## Ti4Nb2Mn6Sn [No. 166]
r2SCAN results
formation enthalpy: -0.1 eV per atom

## Na4P4O12·4H2O [No. 2]
r2SCAN results
elastic tensor component C24: 2.0 GPa
elastic tensor component C25: -0.3 GPa
elastic tensor component C26: -2.2 GPa
elastic tensor component C34: 4.2 GPa
elastic tensor component C35: -5.2 GPa
elastic tensor component C36: -0.1 GPa

## SrAcCrO4 [No. 107]
r2SCAN+U shifted to the HSE06 gap results
direct absorption edge (α = 1 μm⁻¹): 4.46 eV
calculated E_onset − E_g: 0.57 eV
direct absorption edge (α = 10 μm⁻¹): 5.53 eV
589 nm absorption coefficient due to k-conserving transitions: 0.00 per μm
maximum theoretical PV efficiency for a 0.5-micrometer-thick absorber (direct absorption only): 0.0 %

## SrIn2Ga2 [No. 139]
r2SCAN results
(ρλ)_max (worst transport axis): 45.8 ×10⁻¹⁶ Ω m²

## AgInSeS [No. 9], indium-site vacancy
r2SCAN+rVV10 with HSE06 band edges results
remark: further charges may be stable
ε(+2/+1) − E_v: 0.11 eV
E_c − ε(+2/+1): 1.11 eV
ε(+1/0) − E_v: 0.17 eV
E_c − ε(+1/0): 1.05 eV
ε(0/-1) − E_v: 0.60 eV
E_c − ε(0/-1): 0.62 eV

## La3CuSe6 [No. 11]
HSE06 results
calculated band gap E_g: 1.8 eV

## Zr4MnPd3 [No. 123]
r2SCAN results
remark: metallic, and in good metals electrons carry most of the heat
Pugh ratio (K/G): 4.04
speed of sound (longitudinal): 4.46 km s⁻¹
shear wave velocity: 1.93 km s⁻¹
average speed of sound: 2.18 km s⁻¹
Debye temperature T_D: 245 K
minimum lattice thermal conductivity κ_min: 0.66 W/mK

## Hf2SbSe2 [R-3m]
r2SCAN+rVV10 results
formation enthalpy: -1.1 eV per atom

## Cs2BaI4 [No. 148]
r2SCAN results
V/N: 54 A^3/atom

## La6Ir3Pt [No. 11]
r2SCAN results
V/N: 29 A^3/atom

## CsAg2Cl3 [Immm], on the lattice of RbAg2Cl3
SCAN0 results
calculated minimum direct band gap: 4.654 eV

## Mg14CdZnO16 [Pmmm]
r2SCAN results
band gap E_g neglecting spin-orbit coupling (r2SCAN): 3.12 eV

## Y3As2Te [No. 71]
r2SCAN+rVV10 results
V/N: 26 A^3/atom

## Cs2KCa2Cl7 [I4/mmm]
r2SCAN+rVV10 results
energy offset between the first and second valence bands: 0.00 eV

## CuPuBr5 [No. 15]
r2SCAN+U+rVV10 results
Cu 3d electron count per atom (filled states): 9.8
DOS-weighted average of E − E_VBM over occupied Cu 3d states: -1.51 eV
Pu 6d electron count per atom (filled states): 2.2
Pu 5f electron count per atom (filled states): 5.0
DOS-weighted average of E − E_VBM over occupied Pu 5f states: -1.51 eV
Br 4p electron count per atom (filled states): 5.3

## Cs2LaBiTe4 [No. 10]
HSE06 results
calculated minimum direct band gap: 2.207 eV

## SnGeS2 [Pm]
HSE06 results
calculated minimum direct band gap: 1.146 eV

## SnTaNbO6 [No. 163]
r2SCAN results
electron eff. mass (ab plane): 1.4 mₑ
c-axis electron effective mass: 0.99 mₑ

## Sb2Ga2S3Te3 [No. 160]
PET-MAD-S 1.6 (machine-learned potential) results
remark: doubtful: it includes the strain energy of another functional's geometry
formation enthalpy: -0.3 eV per atom

## 49.6Al2O3-37.4SiO2-13Y2O3 glass (mol%)
r2SCAN+rVV10 results
remark: a learned potential made the glass
mass density: 3.263 g/cm^3
modulus of elasticity in tension: 111.671 GPa
mean cation coordination number: 4.637
average bond distance: 1.880 Å
formation energy per atom (E_form): -3.245 eV per atom

## K3Ca2US6 [No. 12]
r2SCAN+rVV10 results
E(VB) − E(VB−1) in the spin channel of the valence-band maximum: 0.67 eV
magnitude of the VBM offset between spin channels: 0.72 eV

## Ti3HfNb2GeSi2 [No. 38]
PET-MAD-S 1.6 (machine-learned potential) results
incompressibility: 153 GPa

## TaRuSb [No. 216]
r2SCAN results
total (electronic + ionic) dielectric constant: 30

## Mg2TiAlB8 [Pmmm]
r2SCAN results
V/N: 9 A^3/atom